DFT results

* Li-Ga-Al compound LiGaAl (No. 65): r2SCAN meta-GGA total magnetic moment per formula unit 0.00 μB
* Ti-Mo compound TiMo2 (No. 65): r2SCAN meta-GGA total magnetic moment per formula unit 0.00 μB
* FeCo9Zn2 (P4/mmm): r2SCAN meta-GGA (remark: another spin order may be lower) total magnetic moment per formula unit 18.33 μB
* WSeF2 (No. 63): r2SCAN+U+rVV10 total magnetic moment per formula unit 0.00 μB
* CaAg2SiSe4 (No. 121): HSE06 hybrid DFT total magnetic moment per formula unit 0.00 μB
* SnS2O8 (No. 15): r2SCAN+rVV10 total magnetic moment per formula unit 0.00 μB
* FeAsO4 (No. 109): r2SCAN+U total magnetic moment per formula unit 0.00 μB
* Lu-Pa-Ir compound LuPaIr2 (No. 38): r2SCAN meta-GGA total magnetic moment per formula unit 0.00 μB
* ruthenium nickel palladium silicide (Ru4NiPd3Si4) (No. 121): HSE06 hybrid DFT (remark: another spin order may be lower) total magnetic moment per formula unit 5.45 μB
* lanthanum aluminum iron oxide (La4Al3FeO12) (No. 229): r2SCAN meta-GGA (remark: another spin order may be lower) total magnetic moment per formula unit 1.0 μB
* silver lead magnesium fluoride (AgPbMgF5) (No. 60): r2SCAN meta-GGA total magnetic moment per formula unit 0.00 μB
* Ag2ZnI4 (I-42m): HSEsol total magnetic moment per formula unit 0.00 μB